orthorhombic CuGeO3 by r2SCAN+U+rVV10 → ⟨q_Bader⟩(Cu) 1.27 e, ⟨q_Bader⟩(Ge) 2.47 e, ⟨q_Bader⟩(O) -1.25 e
PuMnTlBr6 [P-31c] by DFT-HSE06 → calculated energy gap 3.08 eV
SnPbMg2Rb4 [Amm2] by DFT-HSE06 → calculated smallest direct band-gap energy E_g,dir 0.52 eV, calculated E_g^SOC 0.23 eV, calculated minimum direct band gap with spin-orbit coupling 0.40 eV
TaTi7N8 [Fm-3m], temp. 300 K by DFT-r2SCAN → upper cut-off frequency enclosing 50% of the integrated spectral thermal conductivity κ(ω) 117 cm⁻¹, upper cut-off frequency enclosing 90% of the integrated spectral thermal conductivity κ(ω) 218 cm⁻¹
3R-NbSe2 by r2SCAN+rVV10 → average DOS within approximately ±0.4 eV of the Fermi level 0.712 states/eV per atom
Y2MgO4 [Cmcm] by DFT-PBEsol → min. optical phonon freq. at Γ (imag. as negative) -108.7 cm⁻¹, ε_∞ (isotropic average) 4.223, directionally averaged long-wavelength refractive index 2.055
Ir2ZnSe4 [Fd-3m] by DFT-r2SCAN → Fröhlich polaron constant α of conduction electrons 0.096, polaron binding energy E_pol (electron) 1.7 meV, effective mass of the electron polaron 0.28 m_0, mean polar LO phonon energy 18 meV
Cu2Y2O5 [C2/m] by r2SCAN shifted to the HSE06 gap → n(589 nm) at 15° from the a axis 1.95, refractive index at 37° from [001] at a wavelength of 589 nm 2.36, refractive index at 589 nm for light polarized along b 2.91
Ta2MnFeIr2Zn2 [P-4m2] by DFT-r2SCAN → C11 328 GPa, C12 78.8 GPa, C13 186 GPa, C33 219 GPa, C44 129 GPa, C66 32.9 GPa
W5Ta3 [Cmmm] by DFT-HSE06 → volume per atom 16.5 Å³/atom
CrMo7(01-11) [R-3m] by DFT-r2SCAN → WF 4.01 eV
Rb3K3Te2S4 [P-62m] by r2SCAN+rVV10 → electron effective mass 0.22 m_0
ScNiGa5 [P4/mmm] by DFT-PBEsol → ΔE_f -0.49 eV per atom
UMnRbS3 [Cmcm] by r2SCAN+rVV10 → N(E_F) 0.21 per eV per atom
Ta5Si0.75Ga2.25 [I4/mcm], random alloy by DFT-r2SCAN → average first-neighbour Ta–Si interatomic distance 2.68 Å, average first-neighbour Ta–Ga interatomic distance 2.71 Å, average first-neighbour Si–Ga interatomic distance 2.48 Å, average NN distance d(Ga–Ga) 2.49 Å
Ba2NiOsO6 [Fm-3m] by DFT-r2SCAN → electronic density of states N(E_F) with SO coupling 0.53 per eV per atom